Simulation summary

Pd3Pt2Mn5 (space group P2/m) | DFT (r2SCAN) (remark: another spin order may be lower) | total magnetic moment 22.85 μB/formula unit
Pt7Pr5Sr2 (space group Cmcm) | r2SCAN+rVV10 (remark: 4f moments left out) | net moment 0.00 μB/formula unit
Fe4Mn2As3 (space group Amm2) | DFT (PBE) | total magnetic moment per formula unit 11.51 μ_B
MoYF6 (space group R-3) | r2SCAN+U | magnetic moment 0.00 μB per formula unit
TlNb6Te8 (space group P-3) | r2SCAN+rVV10 | total spin moment 0.00 μB/formula unit
AcLiSb2S (space group P4/nmm) | r2SCAN+rVV10 | magnetic moment 0.00 μB per formula unit
In5Bi3Se12 (space group Ia-3d) | HSE06+D3 | magnetic moment 0.00 μB/formula unit
Ba2FeOsO6 (space group R-3m) | DFT (r2SCAN) | net moment 0.00 μB/formula unit
Pb13Cu2Pd11Zr13 (space group R3) | DFT (r2SCAN) | total magnetic moment per formula unit 0.00 μB
VSnHfTe6 (space group P3m1) | DFT (LDA) (remark: another spin order may be lower) | net magnetic moment 1.30 μB/formula unit
BiIn3Te2 (space group I4/mmm) | r2SCAN+rVV10 | net magnetic moment 0.00 μB per formula unit
MnGeSi2N5 (space group Cm) | r2SCAN+rVV10 | magnetic moment 0.00 μB/formula unit